We ran r²SCAN on cubic NaCu$_{3}$VS$_{4}$ (P-43m) and found that its convex hull distance ΔE$_{hull}$ is 52 meV atom⁻¹, its cohesive energy is 4.00 eV/atom, its N(E$_{F}$) is 0.27 per eV per atom, its bare electronic specific heat coefficient γ is 5.85 mJ/(mol K²) and its calculated density is 3.74 g/cc.
We ran r²SCAN on tetragonal NiIr$_{2}$Zn$_{5}$ (I4/mmm) and found that its convex hull distance ΔE$_{hull}$ is 56 meV atom⁻¹, its cohesive energy is 3.51 eV/atom, its N(E$_{F}$) is 0.29 per eV per atom, its bare electronic specific heat coefficient γ is 5.44 mJ/(mol K²), its calculated density is 12.16 g/cc and its formation energy per atom including spin-orbit coupling is -0.220 eV/atom.
When tetragonal ordered LaPd$_{2}$In$_{0.5}$Ga$_{1.5}$ (P-4m2) is calculated with r²SCAN, the convex hull distance ΔE$_{hull}$ is 12 meV atom⁻¹, the cohesive energy is 4.36 eV/atom, the N(E$_{F}$) is 0.64 per eV per atom, the bare electronic specific heat coefficient γ is 7.60 mJ/(mol K²) and the calculated density is 8.37 g/cc.
We ran r²SCAN on tetragonal Sc$_{2}$PtZn (P4/mmm) and found that its convex hull distance ΔE$_{hull}$ is 8 meV atom⁻¹, its cohesive energy is 4.69 eV/atom, its N(E$_{F}$) is 0.54 per eV per atom, its bare electronic specific heat coefficient γ is 5.04 mJ/(mol K²), its calculated density is 8.06 g/cc and its formation energy per atom including spin-orbit coupling is -0.873 eV/atom.
When hexagonal titanium diselenide (TiSe$_{2}$) (P6$_{3}$/mmc) is calculated with r²SCAN+rVV10, the convex hull distance ΔE$_{hull}$ is 66 meV atom⁻¹, the cohesive energy is 4.68 eV/atom, the N(E$_{F}$) is 0.29 per eV per atom, the bare electronic specific heat coefficient γ is 2.07 mJ/(mol K²) and the calculated density is 5.20 g/cc. Measurements on TiSe2 (P-3m1) find a cohesive energy of 4.49 eV per atom (heats of formation). Measurements on TiSe2 (hexagonal, P-3m1) find a density of 5.26 g/cm³.
We ran r²SCAN on monoclinic Ce$_{4}$N$_{2}$Te$_{2}$S (C2/m) and found that its convex hull distance ΔE$_{hull}$ is 0.0 meV atom⁻¹, its cohesive energy is 5.64 eV/atom, its N(E$_{F}$) is 0.76 per eV per atom, its bare electronic specific heat coefficient γ is 16.20 mJ/(mol K²), its calculated density is 6.37 g/cc and its formation energy per atom including spin-orbit coupling is -1.968 eV/atom.
We ran r²SCAN on orthorhombic YZr$_{2}$Cu$_{4}$Si$_{4}$ (Immm) and found that its convex hull distance ΔE$_{hull}$ is 42 meV atom⁻¹, its cohesive energy is 5.16 eV/atom, its N(E$_{F}$) is 0.41 per eV per atom, its bare electronic specific heat coefficient γ is 10.7 mJ/(mol K²) and its calculated density is 6.23 g/cc.
We ran r²SCAN on hexagonal MnRuGe (P-62m) and found that its convex hull distance ΔE$_{hull}$ is 0.0 meV atom⁻¹, its cohesive energy is 4.79 eV/atom, its N(E$_{F}$) is 0.32 per eV per atom, its bare electronic specific heat coefficient γ is 2.31 mJ/(mol K²) and its calculated density is 8.80 g/cc.